Simulation summary

Calculations on gold(I) sulfide in Cmcm with DFT-r2SCAN yield an average electron effective mass of 0.23 mₑ.
With rVV10, we obtain for NbV3O10 in Pm an average electron effective mass of 2.63 mₑ.
Calculations on Rb₂Li₂ThTe₄ in C2/m with r²SCAN+rVV10 yield an average electron effective mass of 0.71 mₑ.
With DFT-r2SCAN, we obtain for SrZnAsO in P3̄m1 an average electron effective mass of 0.17 mₑ.
With r²SCAN+U+rVV10, we obtain for HgMnI2 in R-3m an average electron effective mass of 1.20 mₑ.
Calculations on RbNaBa₂P₂ in P4̄m2 with MS-B86bl yield an average electron effective mass of 0.30 mₑ.
Calculations on LiPaI₄ in C2/m with r²SCAN+rVV10 yield an average electron effective mass of 1.50 mₑ.
With r²SCAN+rVV10, we obtain for C₈H₁₆N₂O₃ in P1̄ an average electron effective mass of 3.90 mₑ.
Calculations on Ba₂ZnO₂F₂ in I4/mmm with DFT-r2SCAN yield an average electron effective mass of 0.48 mₑ.
With DFT-HSE06, we obtain for Na₃Ba₃P₂Sb in P6̄2m an average electron effective mass of 0.35 mₑ.
Calculations on CsRbF₃ in Cm with DFT-r2SCAN yield an average electron effective mass of 8.60 mₑ.
With DFT-r2SCAN, we obtain for CaCuPdF6 in P42nm an average electron effective mass of 4.80 mₑ.
Calculations on Cm₄Se₇S in P1 with DFT-r2SCAN yield an average electron effective mass of 0.43 mₑ.
With DFT-r2SCAN, we obtain for TlCuF₃ in I4/mcm an average electron effective mass of 4.00 mₑ.
Calculations on (H₃O)UVO₆ in P2₁/c with r²SCAN+rVV10 yield an average electron effective mass of 5.60 mₑ.
With r²SCAN+rVV10, we obtain for NaBaYCl₆ in P3̄1c an average electron effective mass of 3.90 mₑ.
Calculations on Bi2Te3O10 in C2/c (-2.25% biaxial strain in the (001) plane, other dimensions held) with DFT-PBEsol yield an average electron effective mass of 2.45 mₑ.
With DFT-HSE06, we obtain for Pb₆ZnS₂Se₅ in R3m an average electron effective mass of 0.75 mₑ.
Calculations on Y2MnS4 in Fd-3m with DFT-PBEsol yield an average electron effective mass of 0.23 mₑ.
With BLYP, we obtain for MgHg₂WN₄ in I4̄2m an average electron effective mass of 0.39 mₑ.
With DFT-PBEsol, we obtain for Pb₆STe₅ in C2/m (remark: doubtful) an average electron effective mass of 0.12 mₑ.
With r²SCAN+U, we obtain for CsFeGaF₆ in Imma an average electron effective mass of 0.53 mₑ.
Calculations on KAgMgF4 in I4mm with DFT-r2SCAN yield an average electron effective mass of 0.64 mₑ.
Calculations on Mg5TeSe4 in P3m1 with r²SCAN+rVV10 yield an average electron effective mass of 0.26 mₑ.
Calculations on C₁₃H₉BF₂N₂S in Cc with r²SCAN+rVV10 yield an average electron effective mass of 4.10 mₑ.
With r²SCAN+U, we obtain for MgMo₂O₂(PO₄)₂ in P1̄ an average electron effective mass of 1.70 mₑ.
With DFT-r2SCAN, we obtain for LiCuTe in P4/nmm an average electron effective mass of 0.29 mₑ.
With DFT-r2SCAN, we obtain for Pr4CuO7 in C2/m an average electron effective mass of 1.70 mₑ.
With r²SCAN+rVV10, we obtain for C₈H₅ClN₂O₆ in P1̄ an average electron effective mass of 9.40 mₑ.
With DFT-r2SCAN, we obtain for CaCd₅O₆ in C2/m an average electron effective mass of 0.21 mₑ.
With r²SCAN+rVV10, we obtain for Fr₂PdP₂ in Cmcm an average electron effective mass of 0.69 mₑ.
With DFT-r2SCAN, we obtain for orthorhombic lanthanum yttrium oxide in Pnma an average electron effective mass of 3.10 mₑ.